First-principles data

## PbZn3S3Te in P3m1
r2SCAN+rVV10 results
cell volume V: 197.4 Å³
number of formula units Z: 1
volume per atom: 24.68 Å³